Simulation summary

r²SCAN+rVV10 gives Fr2CuI4 (space group P21/m) a ΔE_hull of 11 meV per atom, a density ρ of 5.50 g/cm^3 and a heat of formation with spin-orbit effects included of -1.065 eV/atom.

r²SCAN gives Sr2MgIrGa2 (space group Ibam) a Mg NQCC (absolute value) of 3.79 MHz, a frequency of the uppermost Mg NQR line of 1.14 MHz, a principal EFG component Vzz at the Ga site of 5.28 ×10²¹ V/m², a quadrupole asymmetry parameter for gallium of 0.35, a Ga NQCC (absolute value) of 21.8 MHz and a frequency of the uppermost Ga NQR line of 11.1 MHz.

r²SCAN+rVV10 predicts that SrCa2SnTe4 (space group P2/m) has a me* (DOS) of 0.67 m_e, a NC (300 K) of 1.4e+19 per cm³, a gap to the next-higher conduction band of 0.01 eV, an effective mass (holes) of 1.2 m_e, a hole density-of-states effective mass of 2.2 m_e and a 300 K effective density of valence-band states NV of 8e+19 per cm³.

r²SCAN+rVV10 gives melt-quenched amorphous SiLaOxNy (Si:La = 80:20, O:N = 79:21) (remark: a learned potential made the glass) a density ρ of 3.395 g/cm^3, a modulus of elasticity of 92.393 GPa, an average coordination number of the cations of 4.532, a mean bond length ⟨d⟩ of 1.909 Å and a formation energy of -2.678 eV/atom.

r²SCAN predicts that Ti3SiC2 (space group P63/mmc) has a mean Bader basin volume V_Bader of Ti of 8.6 Å^3, a mean Bader basin volume V_Bader of Si of 20.9 Å^3 and a mean Bader basin volume V_Bader of C of 12.6 Å^3.

r²SCAN gives SrMgAg2Ga (space group Imm2) a principal EFG component Vzz at the Sr site of 2.58 ×10²¹ V/m², a quadrupole asymmetry parameter for strontium of 0.41, a Sr NQCC (absolute value) of 19.1 MHz, a frequency of the uppermost Sr NQR line of 3.13 MHz, a principal EFG component Vzz at the Mg site of 0.64 ×10²¹ V/m² and a quadrupole asymmetry parameter for magnesium of 0.25.

r²SCAN + spin-orbit coupling predicts that p-type conduction in mixed-valence perovskite CsAuBr3 (remark: The undoped crystal's own electrons and holes change the coefficient by 10 μV/K or more up to 10¹⁹ per cm³ at 600 K and up to 10¹⁹ at 900 K, and the second set's often at heavier doping and lower temperature too. Those values hang on the gap, and on giving electrons and holes the same relaxation time. r2SCAN usually makes a gap too narrow. HSE06 gives these bands a gap of 0.72 eV) has a Seebeck coefficient S at T = 900 K and doping concentration 1e+18 cm⁻³ of 2 μV/K, a Seebeck coefficient S at T = 900 K and doping concentration 1e+19 cm⁻³ of 133 μV/K, a Seebeck coefficient S at T = 900 K and doping concentration 1e+20 cm⁻³ of 220 μV/K and a Seebeck coefficient S at T = 900 K and doping concentration 1e+21 cm⁻³ of 75 μV/K.

rVV10 predicts that PdTeO3 (space group P21/m) (+1% biaxial strain in the (001) plane, other dimensions held) has a minimum optical phonon frequency ω_min at the Γ point (imaginary modes negative) of 85.39 cm⁻¹.

r²SCAN gives Cu2Al2TeSe3 (space group C2) a me* (DOS) of 0.17 m_e, a NC (300 K) of 1.8e+18 per cm³, a gap to the next-higher conduction band of 0.73 eV, an effective mass (holes) of 0.78 m_e, a hole density-of-states effective mass of 0.89 m_e and a 300 K effective density of valence-band states NV of 2.1e+19 per cm³.

r²SCAN + spin-orbit coupling gives HgCdSe2 (space group Cm) (remark: The undoped crystal's own electrons and holes change the coefficient by 10 μV/K or more up to 10¹⁹ per cm³ at 300 K, up to 10¹⁹ at 600 K and up to 10²⁰ at 900 K, and the second set's often at heavier doping and lower temperature too. Those values, of which some even have their sign reversed, hang on the gap, and on giving electrons and holes the same relaxation time. r2SCAN usually makes a gap too narrow. HSE06 gives these bands a gap of 0.54 eV) a Seebeck coefficient S of the undoped material at room temperature of -131 μV/K, a Seebeck coefficient S of the undoped material at 600 K of -98 μV/K and a Seebeck coefficient S of the undoped material at 900 K of -84 μV/K.

HSE06 predicts that CsRbAu2O4 (space group Amm2) (at 1 GPa) has a minimum optical phonon frequency ω_min at the Γ point (imaginary modes negative) of 52.91 cm⁻¹.

r²SCAN+rVV10 predicts that Sr3Ga2Sb4 (space group C2/c) (at 600 kelvin) has a wavenumber below which vibrational modes carry 50% of the heat current of 31 cm⁻¹ and a wavenumber below which vibrational modes carry 90% of the heat current of 93 cm⁻¹.